First-principles data

## Y₇Au₂Te₂ (space group Imm2)
r2SCAN meta-GGA results
worst-axis ρ0λ: 90.5 ×10⁻¹⁶ Ω m²
current spin polarisation P: 12 %